Compound & Theory & Remark & Result \\
\hline
melt-quenched amorphous Ag$_{7}$Ge$_{26}$Te$_{22}$Se$_{45}$ & r²SCAN+rVV10 & a learned potential made the glass & phonon heat capacity C$_{v}$(500 K) in the harmonic approximation 0.273 J/g·K; phonon heat capacity C$_{v}$(600 K) in the harmonic approximation 0.274 J/g·K \\
melt-quenched amorphous 89.5SiO$_{2}$·6.6Li$_{2}$O·3.9B$_{2}$O$_{3}$ & r²SCAN+rVV10 & a learned potential made the glass & phonon heat capacity C$_{v}$(500 K) in the harmonic approximation 1.02 J/g·K; phonon heat capacity C$_{v}$(600 K) in the harmonic approximation 1.09 J/g·K \\
amorphous Fe50B25Ni25 & DFT (r2SCAN) & a learned potential made the glass & phonon heat capacity C$_{v}$(100 K) in the harmonic approximation 0.233 J/g·K; phonon heat capacity C$_{v}$(150 K) in the harmonic approximation 0.334 J/g·K; phonon heat capacity C$_{v}$(200 K) in the harmonic approximation 0.397 J/g·K; phonon heat capacity C$_{v}$(250 K) in the harmonic approximation 0.438 J/g·K; phonon heat capacity C$_{v}$(300 K) in the harmonic approximation 0.465 J/g·K; phonon heat capacity C$_{v}$(400 K) in the harmonic approximation 0.498 J/g·K \\
melt-quenched amorphous Ga$_{18}$As$_{22}$S$_{60}$ & r²SCAN+rVV10 & a learned potential made the glass & phonon heat capacity C$_{v}$(500 K) in the harmonic approximation 0.497 J/g·K; phonon heat capacity C$_{v}$(600 K) in the harmonic approximation 0.503 J/g·K \\
melt-quenched amorphous Si$_{85}$N$_{15}$ (2.255 g/cm3) & r²SCAN+rVV10 & a learned potential made the glass & phonon heat capacity C$_{v}$(100 K) in the harmonic approximation 0.280 J/g·K; phonon heat capacity C$_{v}$(150 K) in the harmonic approximation 0.454 J/g·K; phonon heat capacity C$_{v}$(200 K) in the harmonic approximation 0.582 J/g·K; phonon heat capacity C$_{v}$(250 K) in the harmonic approximation 0.672 J/g·K; phonon heat capacity C$_{v}$(300 K) in the harmonic approximation 0.736 J/g·K; phonon heat capacity C$_{v}$(400 K) in the harmonic approximation 0.817 J/g·K \\
amorphous Ge25S67Se8 & r²SCAN+rVV10 & a learned potential made the glass & phonon heat capacity C$_{v}$(100 K) in the harmonic approximation 0.280 J/g·K; phonon heat capacity C$_{v}$(150 K) in the harmonic approximation 0.366 J/g·K; phonon heat capacity C$_{v}$(200 K) in the harmonic approximation 0.421 J/g·K; phonon heat capacity C$_{v}$(250 K) in the harmonic approximation 0.456 J/g·K; phonon heat capacity C$_{v}$(300 K) in the harmonic approximation 0.479 J/g·K; phonon heat capacity C$_{v}$(400 K) in the harmonic approximation 0.504 J/g·K \\
melt-quenched amorphous 87HfO$_{2}$·13Nb$_{2}$O$_{5}$ & r²SCAN+rVV10 & a learned potential made the glass & phonon heat capacity C$_{v}$(100 K) in the harmonic approximation 0.127 J/g·K; phonon heat capacity C$_{v}$(150 K) in the harmonic approximation 0.190 J/g·K; phonon heat capacity C$_{v}$(200 K) in the harmonic approximation 0.239 J/g·K; phonon heat capacity C$_{v}$(250 K) in the harmonic approximation 0.276 J/g·K; phonon heat capacity C$_{v}$(300 K) in the harmonic approximation 0.304 J/g·K; phonon heat capacity C$_{v}$(400 K) in the harmonic approximation 0.339 J/g·K \\
a-Co$_{60}$Fe$_{29}$P$_{11}$ & DFT (r2SCAN) & a learned potential made the glass & phonon heat capacity C$_{v}$(500 K) in the harmonic approximation 0.439 J/g·K; phonon heat capacity C$_{v}$(600 K) in the harmonic approximation 0.444 J/g·K \\
melt-quenched amorphous Hf$_{0.52}$Sc$_{0.24}$Si$_{0.17}$Al$_{0.07}$O$_{0.738}$N$_{0.738}$ & r²SCAN+rVV10 & a learned potential made the glass & phonon heat capacity C$_{v}$(100 K) in the harmonic approximation 0.131 J/g·K; phonon heat capacity C$_{v}$(150 K) in the harmonic approximation 0.199 J/g·K; phonon heat capacity C$_{v}$(200 K) in the harmonic approximation 0.256 J/g·K; phonon heat capacity C$_{v}$(250 K) in the harmonic approximation 0.300 J/g·K; phonon heat capacity C$_{v}$(300 K) in the harmonic approximation 0.333 J/g·K; phonon heat capacity C$_{v}$(400 K) in the harmonic approximation 0.378 J/g·K \\
melt-quenched amorphous Si$_{43.4}$N$_{51.9}$H$_{4.7}$ (2.8 g/cm3) & r²SCAN+rVV10 & a learned potential made the glass & phonon heat capacity C$_{v}$(100 K) in the harmonic approximation 0.165 J/g·K; phonon heat capacity C$_{v}$(150 K) in the harmonic approximation 0.324 J/g·K; phonon heat capacity C$_{v}$(200 K) in the harmonic approximation 0.474 J/g·K; phonon heat capacity C$_{v}$(250 K) in the harmonic approximation 0.606 J/g·K; phonon heat capacity C$_{v}$(300 K) in the harmonic approximation 0.716 J/g·K; phonon heat capacity C$_{v}$(400 K) in the harmonic approximation 0.880 J/g·K \\
amorphous Cu44Zr29Ni16B11 & DFT (r2SCAN) & a learned potential made the glass & phonon heat capacity C$_{v}$(500 K) in the harmonic approximation 0.371 J/g·K; phonon heat capacity C$_{v}$(600 K) in the harmonic approximation 0.375 J/g·K \\
melt-quenched amorphous 47.1La$_{2}$O$_{3}$·52.9SrO & r²SCAN+rVV10 & a learned potential made the glass & phonon heat capacity C$_{v}$(500 K) in the harmonic approximation 0.388 J/g·K; phonon heat capacity C$_{v}$(600 K) in the harmonic approximation 0.394 J/g·K \\
amorphous Sn77Zr23 oxide & r²SCAN+rVV10 & a learned potential made the glass & phonon heat capacity C$_{v}$(500 K) in the harmonic approximation 0.462 J/g·K; phonon heat capacity C$_{v}$(600 K) in the harmonic approximation 0.478 J/g·K \\
amorphous Si92Zr8 oxynitride with 84% N & r²SCAN+rVV10 & a learned potential made the glass & phonon heat capacity C$_{v}$(500 K) in the harmonic approximation 0.875 J/g·K; phonon heat capacity C$_{v}$(600 K) in the harmonic approximation 0.938 J/g·K \\
amorphous Ni51Cu30P19 & DFT (r2SCAN) & a learned potential made the glass & phonon heat capacity C$_{v}$(100 K) in the harmonic approximation 0.248 J/g·K; phonon heat capacity C$_{v}$(150 K) in the harmonic approximation 0.330 J/g·K; phonon heat capacity C$_{v}$(200 K) in the harmonic approximation 0.374 J/g·K; phonon heat capacity C$_{v}$(250 K) in the harmonic approximation 0.399 J/g·K; phonon heat capacity C$_{v}$(300 K) in the harmonic approximation 0.414 J/g·K; phonon heat capacity C$_{v}$(400 K) in the harmonic approximation 0.431 J/g·K \\
amorphous Hf59Ti41 oxide & r²SCAN+rVV10 & a learned potential made the glass & phonon heat capacity C$_{v}$(500 K) in the harmonic approximation 0.422 J/g·K; phonon heat capacity C$_{v}$(600 K) in the harmonic approximation 0.437 J/g·K \\